Crystal  Symmetry  Method  Result
cubic BaSrHfNbO₆  #216  GGA-PBE  unit cell volume 562.8 Å³; number of formula units Z 4; volume per atom 14.07 Å³
monoclinic Cd₄TeS₂Se  #8  Stillinger-Weber (force field)  unit cell volume 442.6 Å³; number of formula units Z 2
tetragonal Sr₄WSnO₈ (strontium tungsten tin oxide)  #123  r²SCAN  volume of the unit cell 203.1 Å³; number of formula units Z 1; volume per atom 14.51 Å³
tetragonal TiRh₂Pd intermetallic  #123  HSE  unit cell volume 55.99 Å³; number of atoms in the cell 4